Zn₃GeO₄ (Cm)
functional: PBE
volume of the conventional unit cell (Z = 2): 215.2 Å³